{"compound": "β-Si3N4", "space_group": "P63/m", "system": "Ag interstitial defect (Ag_i)", "method": "r2SCAN with HSE06 band edges", "N_unpaired (q = +1)": 0.00, "N_unpaired (q = 0)": 1, "N_unpaired (q = -1)": 0.00}
{"compound": "ordered Ga0.25Al0.75N", "space_group": "P-43m", "system": "Al self-interstitial (Al_i)", "method": "r2SCAN with HSE06 band edges", "N_unpaired (q = +3)": 0.00, "N_unpaired (q = +2)": 1}
{"compound": "beta-HfMo2O8", "space_group": "C2/c", "system": "C on the O site (C_O), site 8f at 0.15 0.16 0.94", "method": "r2SCAN with HSE06 band edges", "remark": "further charges may be stable", "N_unpaired (q = +4)": 0.00, "N_unpaired (q = +3)": 1, "N_unpaired (q = +2)": 0.00, "N_unpaired (q = +1)": 1, "N_unpaired (q = 0)": 0.00}
{"compound": "ordered CdTe0.75S0.25", "space_group": "Pmn21", "system": "antisite S on the Cd sublattice (S_Cd), site 2a at 0 0.83 0.46", "method": "r2SCAN+rVV10 with HSE06 band edges", "remark": "further charges may be stable", "N_unpaired (q = +1)": 1, "N_unpaired (q = 0)": 0.00, "N_unpaired (q = -2)": 0.00}
{"compound": "Zr3GeO8", "space_group": "I-42m", "system": "Nb on Zr's site, site 2a at 0 0 0", "method": "r2SCAN with HSE06 band edges", "N_unpaired (q = +1)": 0.00, "N_unpaired (q = 0)": 1, "N_unpaired (q = -1)": 2}
{"compound": "ScSbTe3", "space_group": "Pnma", "system": "Zr on the Sc site (Zr_Sc)", "method": "r2SCAN+rVV10 with HSE06 band edges", "N_unpaired (q = +1)": 0.00, "N_unpaired (q = 0)": 1, "N_unpaired (q = -1)": 2}
{"compound": "BaAg2O2", "space_group": "I41/amd", "system": "C on the O site (C_O)", "method": "r2SCAN with HSE06 band edges", "N_unpaired (q = +3)": 1, "N_unpaired (q = +2)": 0.00, "N_unpaired (q = +1)": 1, "N_unpaired (q = -1)": 1, "N_unpaired (q = -2)": 0.00}
{"compound": "BaAlNbO5", "space_group": "C2/c", "system": "N on the O site (N_O), site 4e at 0 0.06 0.25", "method": "r2SCAN with HSE06 band edges", "N_unpaired (q = +3)": 2, "N_unpaired (q = +2)": 1, "N_unpaired (q = +1)": 0.00, "N_unpaired (q = -1)": 0.00}
{"compound": "ordered Ga0.2Al0.8Sb", "space_group": "Imm2", "system": "Al vacancy (V_Al), site 4d at 0 0.4 0.0", "method": "r2SCAN+rVV10 with HSE06 band edges", "remark": "further charges may be stable", "N_unpaired (q = +1)": 0.00, "N_unpaired (q = -1)": 2, "N_unpaired (q = -2)": 1, "N_unpaired (q = -3)": 0.00}
{"compound": "HfSiO4", "space_group": "I41/amd", "system": "Hf self-interstitial (Hf_i)", "method": "r2SCAN with HSE06 band edges", "N_unpaired (q = -3)": 1}
{"compound": "Ag2VO2(AsO4)", "space_group": "P-1", "system": "Mo on the vanadium site (Mo_V)", "method": "r2SCAN with HSE06 band edges", "remark": "further charges may be stable", "N_unpaired (q = +1)": 0.00, "N_unpaired (q = 0)": 1}
{"compound": "BiTeI", "space_group": "P21/m", "system": "Sn on the Bi site (Sn_Bi)", "method": "r2SCAN+rVV10 with HSE06 band edges", "N_unpaired (q = +1)": 0.00, "N_unpaired (q = 0)": 1, "N_unpaired (q = -1)": 0.00}
{"compound": "Be2GeSiAs4", "space_group": "I-4", "system": "O on As's site", "method": "r2SCAN with HSE06 band edges", "N_unpaired (q = +1)": 0.00, "N_unpaired (q = 0)": 1, "N_unpaired (q = -1)": 0.00}
{"compound": "Ca3AlP3", "space_group": "Pnma", "system": "antisite Ca on the Al sublattice (Ca_Al)", "method": "r2SCAN with HSE06 band edges", "remark": "further charges may be stable", "N_unpaired (q = 0)": 1, "N_unpaired (q = -1)": 0.00}
{"compound": "GaPSeS3", "space_group": "P1", "system": "antisite S on the Se sublattice (S_Se)", "method": "r2SCAN with HSE06 band edges", "N_unpaired (q = +1)": 1, "N_unpaired (q = 0)": 0.00}
{"compound": "La2(SeO3)3", "space_group": "Pnma", "system": "F on the O site (F_O), site 4c at 0.16 0.25 0.07", "method": "r2SCAN with HSE06 band edges", "N_unpaired (q = +1)": 0.00, "N_unpaired (q = 0)": 1, "N_unpaired (q = -1)": 0.00}
{"compound": "monoclinic ZrO2", "system": "Mo interstitial defect (Mo_i)", "method": "r2SCAN with HSE06 band edges", "remark": "further charges may be stable", "N_unpaired (q = +6)": 0.00, "N_unpaired (q = +5)": 1, "N_unpaired (q = +3)": 1, "N_unpaired (q = +1)": 1, "N_unpaired (q = 0)": 0.00}
{"compound": "CsTaB2O6", "space_group": "Pmn21", "system": "Cs vacancy (V_Cs)", "method": "r2SCAN with HSE06 band edges", "remark": "further charges may be stable", "N_unpaired (q = 0)": 1, "N_unpaired (q = -1)": 0.00}
{"compound": "CuHg2InS4", "space_group": "Pmn21", "system": "Co on the Cu site (Co_Cu)", "method": "r2SCAN with HSE06 band edges", "remark": "further charges may be stable", "N_unpaired (q = +1)": 3}
{"compound": "Ca2ZrTiSi2O10", "space_group": "P-1", "system": "Mn on the Zr site (Mn_Zr)", "method": "r2SCAN with HSE06 band edges", "remark": "further charges may be stable", "N_unpaired (q = +2)": 1, "N_unpaired (q = +1)": 2, "N_unpaired (q = 0)": 3, "N_unpaired (q = -1)": 4, "N_unpaired (q = -2)": 5}
{"compound": "Aurivillius-phase SrBi2Ta2O9", "space_group": "Cmc21", "system": "Ta vacancy (V_Ta)", "method": "r2SCAN with HSE06 band edges", "N_unpaired (q = +1)": 0.00, "N_unpaired (q = 0)": 1, "N_unpaired (q = -1)": 2, "N_unpaired (q = -2)": 1, "N_unpaired (q = -3)": 0.00, "N_unpaired (q = -5)": 0.00}
{"compound": "tetragonal YTaO4", "space_group": "I41/a", "system": "antisite Y on the Ta sublattice (Y_Ta)", "method": "r2SCAN with HSE06 band edges", "remark": "further charges may be stable", "N_unpaired (q = 0)": 0.00, "N_unpaired (q = -1)": 1, "N_unpaired (q = -2)": 0.00}
{"compound": "Ag4SiO4", "space_group": "P42/n", "system": "Si self-interstitial (Si_i)", "method": "r2SCAN with HSE06 band edges", "remark": "further charges may be stable", "N_unpaired (q = +4)": 0.00, "N_unpaired (q = +3)": 1, "N_unpaired (q = +2)": 0.00, "N_unpaired (q = 0)": 0.00}
{"compound": "WMoS4", "space_group": "P-6m2", "system": "interstitial Mo", "method": "r2SCAN+rVV10 with HSE06 band edges", "remark": "further charges may be stable", "N_unpaired (q = +3)": 3, "N_unpaired (q = +1)": 1, "N_unpaired (q = -1)": 3}